First-principles data

Within vdW-DF2, Zr2CO [P4mm] is found to have a volume of the conventional unit cell (12 atoms) of 161.1 Å³.